Simulation summary

ErMoO₄Cl in #12, interstitial hydrogen atom (Hᵢ), in the growth limit that most favours this defect
functional: r²SCAN with HSE06 band edges
E_form (EF at midgap): 0.77 eV

Rh (111)/LaGaO₃ (100) stack
functional: r²SCAN+rVV10
interfacial spacing d: 1.67 angstrom

NaCl-type neptunium monobismuthide
functional: r²SCAN+rVV10
average atomic basin volume of neptunium from Bader analysis: 25.2 Å3
average atomic basin volume of bismuth from Bader analysis: 41.8 Å3

Bi₂Si₃O₉ in #176, nitrogen-for-oxygen substitution (N_O), Wyckoff position 12i (0.08, 0.66, 0.61)
functional: r²SCAN with HSE06 band edges
ZPL energy for electron capture by the 0 charge state: 3.17 eV
average phonon energy for electron capture in charge state 0: 60 meV

K2SrNpO4 in P2/m
functional: r²SCAN+U
fully spin-polarised energy range at the top of the valence band: 1.67 eV
spin splitting between the conduction band edges: 0.41 eV

Rh2O3(II)-type iron sesquioxide
functional: r²SCAN+U, with HSE06's ε∞
highest Γ-point phonon frequency including LO–TO splitting: 670 cm⁻¹
highest principal index of refraction: 2.60

alpha-Al2O3 in R-3c, Ga on Al's site next to Mg on Al's site
functional: HSE06
remark: some electrons of Ga_Al–Mg_Al(-3) may be the host's own
E(-/3-) - E_VBM: 7.86 eV
E_CBM - E(-/3-): 0.24 eV

Y₂MgTiN in #123
functional: r2SCAN
unscreened Drude plasma energy: 2.24 eV
lowest plasmon energy: 12.48 eV
solar absorptance αs (opaque): 52 %
luminous transmittance of a 10 nm thick film: 30 %
avg. Im ε_inter for λ from 800 to 2500 nm: 20